DFT results

ScRuH [Pmma] by r²SCAN -> reflectance dip wavelength 460 nm, reflectivity at the dip 44 %
ZrTi2Co3 [P4/mmm] by r²SCAN -> mean Bader effective charge QB of Zr 1.27 e, mean Bader effective charge QB of Ti 1.32 e, mean Bader effective charge QB of Co -1.30 e
Cu₂GeTe₃(010)/hexagonal CdS(11-20) by r2SCAN+rVV10 (remark: this method failed a lab check: work of separation) -> work of separation W_sep 0.355 J m-2
Tm₂Ni₂Sn [P4/mbm] by r²SCAN -> average Bader volume of Tm 15.2 Å³, average Bader volume of Ni 18.2 Å³, average Bader volume of Sn 27.0 Å³
CrP₂Se₆ [R3], at 600 kelvin by r2SCAN+rVV10 -> median vg of heat-carrying phonons along the κ_max direction 1.6 km/s, median phonon lifetime (heat-carrying modes, κ_max direction) 8.3 ps
CaNiRuO₆ [C2] by r2SCAN+U -> calcium phonon band centre 185 1/cm, nickel phonon band centre 347 1/cm, ruthenium phonon band centre 233 1/cm, oxygen phonon band centre 438 1/cm
Fe₃NiPt₁₂ [P4/mmm] by r2SCAN with spin–orbit coupling -> MAE/V -1.19 MJ/m³, anisotropy energy E_ani -0.43 meV per magnetic atom, spin contribution to the magnetization 0.78 T
chalcopyrite AgAlTe₂, Sb substituting for Te, at the chemical potential limit most favorable to the defect by r2SCAN+rVV10 with HSE06 band edges -> defect formation energy ΔHD,q (q = +2, EF = EV) 1.69 eV, defect formation energy ΔHD,q (q = +1, EF = EV) 1.16 eV, defect formation energy ΔHD,q (q = 0, EF = EV) 0.94 eV, defect formation energy ΔHD,q (q = -1, EF = EV) 1.68 eV
La₆CS₅ [C2/m] by r²SCAN (remark: metallic, and in good metals electrons carry most of the heat) -> bulk/shear modulus ratio 1.80, speed of longitudinal sound waves 5.11 km/s, transverse elastic wave velocity vt 2.89 km/s, vm 3.21 km/s, Debye characteristic temperature 327 K, κph,min 0.71 W/mK
ZrCuSiAs-type LaZnAsO [P4/nmm], at 600 kelvin by r²SCAN -> lattice heat conductivity 3.0 W/mK, phonon thermal conductivity of the isotopically pure crystal 3.0 W/mK, polycrystalline lattice thermal conductivity (100 nm grain size) 2.4 W/mK, thermal diffusivity of the lattice 1.4 mm²/s, CV 2.12 MJ/(m³ K), anharmonic linewidth/frequency (heat-capacity-weighted, %) 4.5
NbBr₄ [C2/m], at 600 kelvin by r2SCAN+rVV10 -> median vg (heat carriers, lowest-κ direction) 1.0 km/s, median heat-carrier lifetime in the least thermally conductive direction 5.4 ps
LuNiSi₂ [Cmcm] by r²SCAN -> near-Fermi-level density of states (DOS, window half-width ≈ 0.2 eV) 0.514 states/eV per atom
HfTiNbCu [P4mm], in the unit cell of HfTiNbAu by r²SCAN -> near-Fermi-level density of states (DOS, window half-width ≈ 0.2 eV) 1.250 states/eV per atom, Fermi-surface average of vF 3.206 10⁵ m/s, intraband plasma frequency ωp (isotropic average) 4.840 eV, in-plane Drude plasma frequency 5.234 eV, c-axis unscreened plasma energy 3.936 eV, orientation-averaged ρλ product 7.936 10⁻¹⁶ Ω m²
BaScAgS₂Se(110) [Cmcm], d_slab = 7.7 Å by HISS -> E_vac − E_CBM 2.10 eV
ordered SrZn₂Sn₀.₅Si₁.₅ [P-4m2] by r²SCAN -> number of electrons in occupied 3d states per Zn atom 10, occupied Zn 3d band centre relative to EF -7.94 eV, number of electrons in occupied 5s states per Sn atom 1.6, occupied Sn 5s band centre relative to EF -7.71 eV, number of electrons in occupied 5p states per Sn atom 3.4, occupied Sn 5p band centre relative to EF -3.52 eV
Na3POS3 [Cmc21], electrons by r2SCAN with spin–orbit coupling -> maximum power factor per unit relaxation time (PF/τ) at 300 K 6.4 ×10¹⁰ W/(m K² s), maximum power factor per unit relaxation time (PF/τ) at 600 K 19 ×10¹⁰ W/(m K² s), maximum power factor per unit relaxation time (PF/τ) at 900 K 31 ×10¹⁰ W/(m K² s)
CaO [F-43m] by HSE06+BSE -> refractive index n at 589 nm with electron-hole interaction 1.984 [measured: CaO (cubic, Fm-3m): refractive index = 1.8396 (single crystal, at 589 nm, 298 K)]
TiAl₃(112)/GdAlO₃(001) by r2SCAN+rVV10 (remark: this method failed a lab check: work of separation) -> work of separation W_sep 1.54 J m-2
PdSO4 [P42/m] by r²SCAN -> density 4.09 g cm⁻³, ΔE vs. competing phases -52 meV per atom, E_coh 4.14 eV/atom
Cs₂PtI₂Br₂ [Pmm2] by r²SCAN -> atomic volume 46.9 Å3/atom
CaPd₂Sb₂ [I4/mmm] by HSE06 -> calculated band gap Eg 0.00 eV
CrAs [Pnma] by HSEsol -> m_spin(Cr) 3.01 Bohr magnetons, m_spin(As) 0.00 Bohr magnetons [measured: ordered moment = 1.67 μB (MnP type, for Cr, double helix)]
A15 Cr₃Ge, Cd substituting for Cr, site fraction 1/24 by N12 -> near-Fermi-level density of states (DOS, window half-width ≈ 0.4 eV) 0.856 states/eV per atom, spin polarization around the Fermi energy 0.31 %, net μ_spin per cell 0.885 Bohr magnetons, maximum site-projected spin moment 0.465 Bohr magnetons
C₉H₁₁NO₅S [P2₁] by HSE06 -> calculated minimum direct band gap 5.44 eV, calculated electronic band gap Eg with SOC included 5.42 eV
ordered Ga₀.₅Al₁.₅O₃ [R-3], F substituting for O, Wyckoff position 18f (0.0, 0.31, 0.13) by r2SCAN with HSE06 band edges (remark: further charges may be stable) -> PL band width W(300 K) for hole capture by the 0 state 0.90 eV
CsSH [I4/m] by r2SCAN+rVV10 -> heat of formation -0.97 eV/atom [measured: CsSH (Pm-3m): formation enthalpy = -263 kJ/mol (298 K)]
PNO₂F₆ [C2/m], at 1 gigapascals by SevenNet-l3i5+D3(BJ) (machine-learned potential) -> lowest optical phonon frequency at Γ (imaginary shown as negative) 22.38 1/cm
C₁₆H₁₆NO₂Ru [P-1] by r2SCAN+rVV10 shifted to the HSE06 gap -> index of refraction at 589 nm along a principal axis tilted 52° from a 1.84, refractive index n at 21° from [010] (λ = 589 nm) 1.92, principal index of refraction at λ = 589 nm with vibration direction 17° from c 2.02
LiAgCrO₄ [I-4] by WC -> calculated band gap Eg 1.51 eV
Lu₃NbO₇ [Pnma] by GGA-PBEsol (remark: doubtful) -> electron band mass 3.00 mₑ
CaZn3F8 [Cm] by HSE06 -> optical dielectric constant 2.14, refractive index (RI) 1.46, birefringence 0.005, reflectivity below the band gap 0.036, electronic polarizability volume 10.4 Å³ per formula unit
ScNbRuRh [F-43m] by r²SCAN -> atomic volume 16.1 Å3/atom